Computed values

| Formula | Space group | Theory | Remark | Result |
|---|---|---|---|---|
| Y3Ag4 | R-3 | DFT-PBEsol | - | unit-cell volume (hexagonal axes) 934.0 Å³; number of formula units Z 6 |
| C15H14N2O6 | P-1 | r2SCAN+rVV10 | - | unit-cell volume 643.8 Å³; number of atoms in the cell 74 |
| DyPdBi | F-43m | HSEsol | not the ground state | unit-cell volume (12 atoms) 288.5 Å³ |
| PdAl2O4 | Fd-3m | DFT-PBEsol | - | unit-cell volume 571.6 Å³; number of formula units Z 8; volume per atom 10.21 Å³ |
| CaCuSnO4 | I4mm | DFT-PBEsol | - | unit-cell volume (Z = 2) 163.2 Å³; volume per atom 11.66 Å³ |
| MgYAg2 | P4/mmm | DFT-PBEsol | - | unit-cell volume (4 atoms) 81.93 Å³; volume per atom 20.48 Å³ |
| RbAlO2 | Fd-3m | PET-MAD-S 1.6 (machine-learned potential) | - | unit-cell volume (Z = 8) 515.6 Å³; volume per atom 16.11 Å³ |
| CuBiTe3 | Cmc2_1 | DFT-r2SCAN | - | unit-cell volume (20 atoms) 647.7 Å³ |